When BeGeN2 (space group I-42d) is calculated with LC-ωPBE+SOC, the unit cell volume (16 atoms) is 144.0 Å³.
When Lu4Sc2CoO12 (space group P1) is calculated with r²SCAN, the cell volume V is 223.4 Å³ and the number of atoms in the cell is 19.
We ran MACE-MPA-0 (machine-learned potential) on calcium dichloride (CaCl2) (space group P42/mnm, no. 136) and found that its unit cell volume is 175.5 Å³, its number of formula units Z is 2 and its volume per atom is 29.25 Å³.
When chromous sulfide (CrS) (space group Cccm, no. 66) is calculated with r²SCAN+rVV10, the conventional cell volume is 151.7 Å³, the number of atoms in the cell is 8 and the volume per atom is 18.96 Å³.
When Sc2ZnAl (space group P4/mmm, no. 123) is calculated with MACE-MPA-0 (machine-learned potential), the cell volume V (Z = 1) is 76.44 Å³ and the volume per atom is 19.11 Å³.
We ran r²SCAN on LiV2S4 (space group C2/m, no. 12) and found that its unit cell volume (Z = 2) is 240.8 Å³ and its volume per atom is 17.20 Å³.
We ran r²SCAN on Zr2SnHfO8 (space group I-42m) and found that its cell volume V is 272.0 Å³ and its number of formula units Z is 2.
We ran PBE+SOC on KBiTi2O6 (space group Fm-3m, no. 225) and found that its cell volume V (40 atoms) is 484.7 Å³ and its volume per atom is 12.12 Å³.
When cesium hexaiodozirconate (Cs2ZrI6) (space group Fm-3m, no. 225) is calculated with BLYP, the unit cell volume is 1880 Å³ and the number of atoms in the cell is 36.
We ran r²SCAN on B2 TiPt (space group Pm-3m, no. 221) and found that its volume of the conventional unit cell is 31.60 Å³ and its number of atoms in the cell is 2.
We ran r²SCAN on Tl2O3 (space group Ia-3) and found that its unit cell volume is 1192 Å³ and its number of formula units Z is 16.
When CaMg15Ge16AsN31 (space group P1) is calculated with r²SCAN, the unit cell volume (64 atoms) is 777.0 Å³.
We ran MS2 on face-centered cubic molybdenum and found that its cell volume V is 62.74 Å³ and its number of atoms in the cell is 4.
When MnFe4Pd5 (space group P2/m, no. 10) is calculated with MACE-MPA-0 (machine-learned potential), the unit cell volume (10 atoms) is 142.3 Å³ and the volume per atom is 14.23 Å³.
We ran GGA-PBEsol on VAs4 (space group C2/c, no. 15) and found that its volume of the conventional unit cell is 376.1 Å³ and its number of atoms in the cell is 20.
When SiGe2N4 (space group P21/m, no. 11) is calculated with r²SCAN, the volume of the unit cell (14 atoms) is 163.5 Å³ and the volume per atom is 11.68 Å³.
When In4PAsSb2 (space group Pm, no. 6) is calculated with GGA-PBEsol, the unit cell volume is 244.1 Å³ and the number of formula units Z is 1.
We ran GGA-PBE on Ca2La3Ge3 (space group P63/mcm) and found that its cell volume (16 atoms) is 471.4 Å³.
We ran GGA-PBEsol on V2ZrSnH2 (space group Pmm2, no. 25) and found that its conventional cell volume (6 atoms) is 72.00 Å³.
When Na5Hg3 (space group Cmmm) is calculated with GGA-PBE, the cell volume V (16 atoms) is 446.1 Å³ and the volume per atom is 27.88 Å³.
When RbGaS2 (space group Ama2, no. 40) is calculated with r²SCAN, the cell volume is 512.7 Å³ and the number of formula units Z is 4.
We ran SG4 on CdInPSe (space group R3m) and found that its volume of the conventional unit cell (hexagonal axes, Z = 3) is 319.7 Å³.
We ran BLYP on Ca2Ag (space group I4/mmm) and found that its cell volume is 185.6 Å³ and its number of atoms in the cell is 6.
When In2NP (space group P3m1, no. 156) is calculated with GGA-PBEsol, the conventional cell volume is 80.52 Å³ and the number of formula units Z is 1.